Hg4Ag3 (I4/mmm) | PET-OMat-S (machine-learned potential) | cell volume 301.0 Å³ | number of formula units Z 2 | volume per atom 21.50 Å³